Calculated properties

compound & symmetry & method & result \\
\hline
Cd2SSe & P-6m2 & r2SCAN meta-GGA & volume of the conventional unit cell (4 atoms) 87.97 Å³ \\
ZrScLaBaO$_{6}$ & No. 12 & DFT-LDA & cell volume V 535.6 Å³; number of atoms in the cell 40 \\
LuYO$_{3}$ & No. 161 & DFT (PBE) & volume of the conventional unit cell (hexagonal axes, Z = 6) 424.0 Å³ \\
MgSbO$_{3}$ & No. 148 & r2SCAN meta-GGA & cell volume (hexagonal axes, 30 atoms) 369.4 Å³ \\